Calculated properties

1. TiTa3Si2 (space group Fmm2): PBEsol+DMFT Sommerfeld coefficient 9.468 mJ/(mol K²)
2. amorphous Sb39S34Se27: r²SCAN+rVV10 (remark: a learned potential made the glass) vibrational entropy at room temperature 4.85 k_B per atom, ZPVE 27.6 meV per atom
3. NaInSe2 (space group R-3m): r²SCAN S_vib(50 K) 20.0 J/(mol K), S_vib(100 K) 60.8 J/(mol K), S_vib(200 K) 120.0 J/(mol K), S_vib(298 K) 158.0 J/(mol K), S_vib(600 K) 226.4 J/(mol K), S_vib(1000 K) 277.2 J/(mol K)
4. amorphous hafnium titanium aluminum silicon oxide (Ti/(Hf+Ti+Al+Si) = 0.24, Al/(Hf+Ti+Al+Si) = 0.11, Si/(Hf+Ti+Al+Si) = 0.08): r²SCAN+rVV10 (remark: a learned potential made the glass) vibrational entropy at room temperature 2.19 k_B per atom, ZPVE 75.0 meV per atom
5. Mg2LaNi (space group Cmcm): PBEsol+DMFT Sommerfeld coefficient 6.628 mJ/(mol K²)
6. amorphous silicon aluminum calcium oxide (Al/(Si+Al+Ca) = 0.22, Ca/(Si+Al+Ca) = 0.16): r²SCAN+rVV10 (remark: a learned potential made the glass) vibrational entropy at room temperature 1.79 k_B per atom, ZPVE 96.3 meV per atom
7. Hf3NiCu2Zn3 (space group P-62m): r²SCAN energy above the ground-state hull 42 meV per atom, cohesive energy per atom 4.28 eV atom⁻¹, Fermi-level density of states 0.72 per eV per atom, bare Sommerfeld coefficient 15.30 mJ/(mol K²), density 10.95 g/cm³, formation energy E_f calculated with spin–orbit coupling (SOC) -0.291 eV atom⁻¹
8. 3R-CaGe2 (space group R-3m): r²SCAN molar heat capacity at constant volume at 50 K 20.1 J/(mol K), molar heat capacity at constant volume at 100 K 47.7 J/(mol K), molar heat capacity at constant volume at 200 K 66.0 J/(mol K), molar heat capacity at constant volume at 298 K 70.5 J/(mol K), molar heat capacity at constant volume at 600 K 73.8 J/(mol K), molar heat capacity at constant volume at 1000 K 74.4 J/(mol K)
9. VHfCN (space group I-4m2), on the lattice of TiHfCN: PBEsol+DMFT Sommerfeld coefficient 6.816 mJ/(mol K²)
10. Ta4Ni (space group Fmmm): PBEsol+DMFT Sommerfeld coefficient 12.765 mJ/(mol K²)
11. Sr2CaO3 (space group P-3m1): r²SCAN S_vib(50 K) 7.8 J/(mol K), S_vib(100 K) 36.6 J/(mol K), S_vib(200 K) 100.2 J/(mol K), S_vib(298 K) 150.0 J/(mol K), S_vib(600 K) 247.8 J/(mol K), S_vib(1000 K) 322.2 J/(mol K)
12. Ra2Ge (space group Pnma): r²SCAN energy above the ground-state hull 0.0 meV per atom, cohesive energy per atom 2.74 eV atom⁻¹, Fermi-level density of states 0.007 per eV per atom, bare Sommerfeld coefficient 0.048 mJ/(mol K²), density 6.74 g/cm³, formation energy E_f calculated with spin–orbit coupling (SOC) -0.479 eV atom⁻¹
13. Pd20Te7 (space group R-3): r²SCAN, harmonic r2SCAN vibrational entropy at 298 K 1188 J/(mol K), max. phonon frequency at q = 0 (r2SCAN, without NAC) 184 1/cm, most negative vibrational frequency with the r2SCAN meta-GGA (0 if all frequencies are real) 0 1/cm, lowest zone-centre optical mode frequency calculated with r2SCAN (negative if imaginary) 24 1/cm, first moment of the normalized r2SCAN phonon density of states 109 1/cm, E_ZPE (r2SCAN) 20.3 meV per atom
14. MnFe2Ni (space group P4mm): PBEsol+DMFT Sommerfeld coefficient 45.84 mJ/(mol K²)
15. Sc6ZrS8 (space group Fm-3m): r²SCAN energy above the ground-state hull 38 meV per atom, cohesive energy per atom 5.68 eV atom⁻¹, Fermi-level density of states 0.48 per eV per atom, bare Sommerfeld coefficient 16.9 mJ/(mol K²), density 3.67 g/cm³
16. ZrNb2O6 (space group P21/c): a learned potential, quasi-harmonic to first order, at constant pressure, on a structure that the potential relaxed and DFT didn't heat capacity at constant pressure at 300 K by a learned potential 171.9 J/(mol K)